DFT results

Calculations on L10 PdZn (P4/mmm) with r²SCAN yield an average volume of palladium atoms by Bader partitioning of 16.7 Å3 and an average volume of zinc atoms by Bader partitioning of 11.2 Å3.
Calculations on intermetallic YScIr4 (F-43m) with r²SCAN yield an Y 4d projected DOS at the Fermi level (states/eV per Y atom) of 0.46, a Sc 3d projected DOS at the Fermi level (states/eV per Sc atom) of 0.48 and an Ir 5d projected DOS at the Fermi level (states/eV per Ir atom) of 0.57.
With r2SCAN+rVV10, we obtain for C18H13Br2Cl (C2) a number of 2p electrons per carbon atom in filled states of 3.1, a number of 1s electrons per hydrogen atom in filled states of 0.7, a centroid of the occupied H 1s PDOS (E_VBM = 0) of -5.72 eV, a number of 4p electrons per bromine atom in filled states of 5.2, a centroid of the occupied Br 4p PDOS (E_VBM = 0) of -2.08 eV and a number of 3p electrons per chlorine atom in filled states of 5.1.
Calculations on the NaMgPt6Ag2B2(0001) surface (P6/mmm) with r²SCAN yield a work function Φ of 3.7 eV.